| formula | space group | functional | calculated E_g (direct) [eV] | calculated band gap with SOC [eV] | calculated smallest same-k valence-to-conduction gap with SOC [eV] |
|---|---|---|---|---|---|
| Rb2TaSBr5 | I4mm | HSE06 | 2.69 | 2.60 | 2.60 |